## Li5AgAs2 (R3m)
r2SCAN+rVV10 results
net moment per formula unit: 0.00 μB